Computed values

When trigonal RhTeI (P3̄m1, no. 164) is calculated with vdW-DF-cx, the interlayer sliding barrier is 2.42 meV/Å² and the sliding energy barrier (higher value if there are two interlayer gaps) is 14.85 meV/Å².
We ran r²SCAN+rVV10 on rhombohedral BSe (R3̄m, no. 166) and found that its interlayer sliding barrier is 1.79 meV/Å² and its sliding energy barrier (higher value if there are two interlayer gaps) is 1.79 meV/Å².
We ran vdW-DF-cx on monoclinic ZrSe₃ (P2₁/m, no. 11) and found that its interlayer sliding barrier is 2.30 meV/Å² and its sliding energy barrier (higher value if there are two interlayer gaps) is 2.30 meV/Å².
When monoclinic PdGe₂Se₂S₂ (P2/m, no. 10) is calculated with r²SCAN+rVV10, the interlayer sliding barrier is 3.00 meV/Å² and the sliding energy barrier (higher value if there are two interlayer gaps) is 3.00 meV/Å².